{"compound": "Au1 Hf2 Pd1", "space_group": "Fm3̄m", "method": "r²SCAN", "remark": "doubtful", "conventional cell volume (16 atoms) [Å³]": 300.2}
{"compound": "Ca1 La4 Y4", "space_group": "P1̄", "method": "r²SCAN", "volume of the unit cell [Å³]": 658.1, "number of formula units Z": 2}